Computed values

[hybrid DFT (HSE06)] Sr2P2S6 (space group P21/c), (011) surface, SrS-terminated, with 2 S beneath, from the bulk band edges: surface ionization potential (IP) = 6.16 eV
[r2SCAN+rVV10] γ-NH4Br (space group P4/nmm): ab-plane hole mass = 3.6 m_0, m*_h,∥c = 0.99 m_0
[DFT (r2SCAN)] Zn6ZrSc (space group Amm2): optical dielectric constant (real part, 633 nm) = -2.7, optical dielectric constant (imaginary part, 633 nm) = 16
[r2SCAN+U] RbFeScF6 (space group C2): average on-site plus induced spin moment μ_s per Fe = 4 μB
[DFT (r2SCAN)] InPd2Pm (space group Fm-3m): crystallographic density D_x = 9.74 g/cc, energy relative to competing phases = 57 meV per atom, total DOS at the Fermi energy = 0.58 per eV per atom
[DFT-PBEsol] ordered In0.4Al0.6As0.8P0.2 (space group R3m): lowest optical phonon frequency at Γ (imaginary shown as negative) = 34.93 cm⁻¹
[r2SCAN+rVV10] Cu(111) on N-ended TaN(0001) (tungsten carbide structure): W_sep = 2.97 J m⁻², adhesion energy W_ad (capped at twice the metal's surface energy) = 2.97 J m⁻², equilibrium contact angle = 53 °, equilibrium interface separation d_eq = 1.59 Å
[DFT (r2SCAN)] GaAlSrB2O7 (space group R3), (0001)-plane biaxial strain: +3%, cell clamped out of plane: lowest optical phonon frequency at Γ (imaginary shown as negative) = 58.30 cm⁻¹
[r2SCAN+rVV10 with HSE06 band edges] marcasite-type NiSb2(010)/tetragonal SrCu2O2(100) Schottky contact (remark: this method failed a lab check: a barrier's change between two metals on one substrate): E_c − E_F at the interface = 1.55 eV, E_F − E_v at the interface = 1.54 eV
[DFT (r2SCAN)] Fe2MoTa3 (space group P4/mmm): maximum sphere-projected spin moment = 1.60 μB
[DFT (r2SCAN)] HgAu2GeS2Se2 (space group C2): crystallographic density D_x = 6.955 g/cc, mean nearest-neighbour (NN) spacing = 2.338 Å, a = 12.33 Å, b-axis lattice constant = 6.004 Å, unit-cell parameter c = 6.526 Å, conventional unit cell angle β = 118.5 °
[r2SCAN+U] CoLaSr2O5 (space group P21/m): crystallographic density D_x = 5.92 g/cc, energy relative to competing phases = 9 meV per atom